DFT results

PdCo (P-3m1) was studied in EAM (force field), where its volume of the unit cell equals 52.61 Å³ and its number of atoms in the cell equals 4.
Within PET-OMat-S+D3(BJ) (machine-learned potential), Ba₂Pd₂S₃Se (Pm) is found to have a cell volume V of 206.4 Å³ and a number of atoms in the cell of 8.
NbPdTe5 (Pmma) was studied in r²SCAN+rVV10, where its volume of the conventional unit cell (Z = 2) equals 410.5 Å³ and its volume per atom equals 29.32 Å³.
Ca₂Fe₃O₈ (P-1) was studied in r²SCAN+U, where its unit cell volume (13 atoms) equals 157.2 Å³ and its volume per atom equals 12.09 Å³.
CaSnTe₂ (C2/m) was studied in DFT (r2SCAN), where its conventional cell volume (Z = 2) equals 260.4 Å³.
Within DFT (PBE), AlBi₂O₆Ti (P4/mmm) is found to have a cell volume (10 atoms) of 117.9 Å³ and a volume per atom of 11.79 Å³.
AgIn₂LiS₃Se (P1) was studied in HSE12s, where its unit cell volume equals 196.6 Å³, its number of atoms in the cell equals 8 and its volume per atom equals 24.58 Å³.
Within DFT (PBEsol), CaMg3Zn (I4mm) is found to have a unit-cell volume (Z = 2) of 245.0 Å³ and a volume per atom of 24.50 Å³.